1. ZrTiSe4 (P2/m), -3% biaxial strain in the (100) plane: MVS electronic DOS in a window of about ±0.2 eV centered on the Fermi energy 0.130 states/eV per atom
2. triclinic Cu₂PF (P1̄), treated as non-magnetic: r²SCAN+rVV10 ρ_calc 5.44 g/cc, cohesive energy per atom 4.02 eV atom⁻¹, D(EF) 0.244 per eV per atom
3. orthorhombic Mg₂PdCuGa₄ (Amm2): DFT (r2SCAN) g(EF) 0.23 per eV per atom
4. triclinic Rb₂USi₄O₁₂ (P1̄): DFT (r2SCAN) principal EFG component Vzz at the U site 85.1 ×10²¹ V/m², U-site field-gradient asymmetry parameter 0.17
5. h-BN, complex of C at the B position and Mg at the B position (C_B–Mg_B): hybrid DFT (HSE06) (remark: C_B–Mg_B(-2) has rearranged away from the named sites) association energy for C_B′ + Mg_B′ -> (C_B–Mg_B)′′ (positive if bound) 0.98 eV
6. SrAuZn (Pnma): DFT (r2SCAN) Im ε_inter at ħω = 3 eV 6.7, Im ε_inter at ħω = 5 eV 5.6
7. rhombohedral In₂Zr₃OF₁₂ (R3̄m): DFT (r2SCAN) me* (DOS) 21 m0, conduction band effective density of states Nc at 300 K 2.4e+21 cm^-3, energy distance from the lowest conduction band to the next 0.00 eV, hole effective mass mh* 4.7 m0, mh* (DOS) 8.9 m0, effective density of states at the valence band edge at 300 K 6.7e+20 cm^-3
8. trigonal MgO (P3m1), applied [11̄00]–[112̄0] shear of +1.2%: PET-OMat-S (machine-learned potential) E_strain 0.284 meV per atom, stress in shear 0.612 GPa